Simulation summary

Ta2TiC3 [Immm]
functional: r²SCAN+DMFT at 600 K with a fixed double counting
magnetic-ion character at the poorer band edge in DMFT, set to 0 if gapless or if a wide band determines the gap: 0.00 %
electronic heat capacity coefficient by DMFT: 4.14 mJ/(mol K²)

VNb5 [C2/m]
functional: PBEsol+DMFT at 600 K with a fixed double counting
magnetic-ion character at the poorer band edge in DMFT, set to 0 if gapless or if a wide band determines the gap: 0.00 %
electronic heat capacity coefficient by DMFT: 26.34 mJ/(mol K²)

FeTaP [Pnma]
functional: PBEsol+DMFT at 600 K with a fixed double counting
magnetic-ion character at the poorer band edge in DMFT, set to 0 if gapless or if a wide band determines the gap: 0.00 %
electronic heat capacity coefficient by DMFT: 2.1 mJ/(mol K²)

Ti2GeSi [Pmc21], double counting: fixed, bands: r2scan, kelvin: 600
functional: r²SCAN+DMFT at 600 K with a fixed double counting
magnetic-ion character at the poorer band edge in DMFT, set to 0 if gapless or if a wide band determines the gap: 0.00 %
electronic heat capacity coefficient by DMFT: 2.0 mJ/(mol K²)

FeNiSb4 [P2/m]
functional: r²SCAN+DMFT at 600 K with a fixed double counting
magnetic-ion character at the poorer band edge in DMFT, set to 0 if gapless or if a wide band determines the gap: 0.00 %
electronic heat capacity coefficient by DMFT: 22.26 mJ/(mol K²)

Cr2GeC MAX phase, double counting: fixed, bands: r2scan, kelvin: 600
functional: r²SCAN+DMFT at 600 K with a fixed double counting
magnetic-ion character at the poorer band edge in DMFT, set to 0 if gapless or if a wide band determines the gap: 0.00 %
electronic heat capacity coefficient by DMFT: 14.0 mJ/(mol K²)
lab value: Cr2GeC (Cr2AlC type, P63/mmc): Sommerfeld coefficient 25 mJ/(mol K²) (specific heat)

Be4Ni3Co [Im-3m], double counting: fixed, bands: r2scan, kelvin: 600
functional: r²SCAN+DMFT at 600 K with a fixed double counting
magnetic-ion character at the poorer band edge in DMFT, set to 0 if gapless or if a wide band determines the gap: 0.00 %
electronic heat capacity coefficient by DMFT: 3.2 mJ/(mol K²)

VTiGeC [P-3m1]
functional: r²SCAN+DMFT at 600 K with a fixed double counting
magnetic-ion character at the poorer band edge in DMFT, set to 0 if gapless or if a wide band determines the gap: 0.00 %
electronic heat capacity coefficient by DMFT: 3.76 mJ/(mol K²)

V3SiN [Cmcm]
functional: r²SCAN+DMFT at 600 K with a fixed double counting
magnetic-ion character at the poorer band edge in DMFT, set to 0 if gapless or if a wide band determines the gap: 0.00 %
electronic heat capacity coefficient by DMFT: 8.25 mJ/(mol K²)

NiMn4Si5 [P2_12_12_1], double counting: fixed, bands: pbesol, kelvin: 600
functional: PBEsol+DMFT at 600 K with a fixed double counting
magnetic-ion character at the poorer band edge in DMFT, set to 0 if gapless or if a wide band determines the gap: 0.00 %
electronic heat capacity coefficient by DMFT: 49 mJ/(mol K²)

Ni2CaP4 [Fddd]
functional: PBEsol+DMFT at 600 K with a fixed double counting
magnetic-ion character at the poorer band edge in DMFT, set to 0 if gapless or if a wide band determines the gap: 0.00 %
electronic heat capacity coefficient by DMFT: 6.58 mJ/(mol K²)

AlTiZr [P6_3/mmc]
functional: PBEsol+DMFT at 600 K with a fixed double counting
magnetic-ion character at the poorer band edge in DMFT, set to 0 if gapless or if a wide band determines the gap: 0.00 %
electronic heat capacity coefficient by DMFT: 8.37 mJ/(mol K²)

Be2Ti3Si3 [Cmcm]
functional: PBEsol+DMFT at 600 K with a fixed double counting
magnetic-ion character at the poorer band edge in DMFT, set to 0 if gapless or if a wide band determines the gap: 0.00 %
electronic heat capacity coefficient by DMFT: 6.64 mJ/(mol K²)

HfCoSi3 [Cmmm]
functional: PBEsol+DMFT at 600 K with a fixed double counting
magnetic-ion character at the poorer band edge in DMFT, set to 0 if gapless or if a wide band determines the gap: 0.00 %
electronic heat capacity coefficient by DMFT: 3.70 mJ/(mol K²)

V2OsC [P63/mmc]
functional: r²SCAN+DMFT at 600 K with a fixed double counting
magnetic-ion character at the poorer band edge in DMFT, set to 0 if gapless or if a wide band determines the gap: 0.00 %
electronic heat capacity coefficient by DMFT: 5.96 mJ/(mol K²)

GaNb4C2 [P6_3/mmc], double counting: fixed, bands: pbesol, kelvin: 600
functional: PBEsol+DMFT at 600 K with a fixed double counting
magnetic-ion character at the poorer band edge in DMFT, set to 0 if gapless or if a wide band determines the gap: 0.00 %
electronic heat capacity coefficient by DMFT: 5.971 mJ/(mol K²)

GaV8 [R-3], double counting: fixed, bands: pbesol, kelvin: 600
functional: PBEsol+DMFT at 600 K with a fixed double counting
magnetic-ion character at the poorer band edge in DMFT, set to 0 if gapless or if a wide band determines the gap: 0.00 %
electronic heat capacity coefficient by DMFT: 48.51 mJ/(mol K²)

L12 Ni3Ge
functional: PBEsol+DMFT at 600 K with a fixed double counting
magnetic-ion character at the poorer band edge in DMFT, set to 0 if gapless or if a wide band determines the gap: 0.00 %
electronic heat capacity coefficient by DMFT: 8 mJ/(mol K²)

Ti3TlC [Pm-3m]
functional: r²SCAN+DMFT at 600 K with a fixed double counting
magnetic-ion character at the poorer band edge in DMFT, set to 0 if gapless or if a wide band determines the gap: 0.00 %
electronic heat capacity coefficient by DMFT: 14.25 mJ/(mol K²)

AlTi2Si3 [Amm2]
functional: r²SCAN+DMFT at 600 K with a fixed double counting
magnetic-ion character at the poorer band edge in DMFT, set to 0 if gapless or if a wide band determines the gap: 0.00 %
electronic heat capacity coefficient by DMFT: 5.10 mJ/(mol K²)

Tl2Pd [I4/mcm]
functional: r²SCAN+DMFT at 600 K with a fixed double counting
magnetic-ion character at the poorer band edge in DMFT, set to 0 if gapless or if a wide band determines the gap: 0.00 %
electronic heat capacity coefficient by DMFT: 2.85 mJ/(mol K²)

AlFeSi [P4mm]
functional: PBEsol+DMFT at 600 K with a fixed double counting
magnetic-ion character at the poorer band edge in DMFT, set to 0 if gapless or if a wide band determines the gap: 0.00 %
electronic heat capacity coefficient by DMFT: 3.6 mJ/(mol K²)

Ga7Ni2Y3 [Cmmm]
functional: PBEsol+DMFT at 600 K with a fixed double counting
magnetic-ion character at the poorer band edge in DMFT, set to 0 if gapless or if a wide band determines the gap: 0.00 %
electronic heat capacity coefficient by DMFT: 14.8 mJ/(mol K²)

Fe3Ti5 [Immm], double counting: fixed, bands: pbesol, kelvin: 600
functional: PBEsol+DMFT at 600 K with a fixed double counting
magnetic-ion character at the poorer band edge in DMFT, set to 0 if gapless or if a wide band determines the gap: 0.00 %
electronic heat capacity coefficient by DMFT: 16.88 mJ/(mol K²)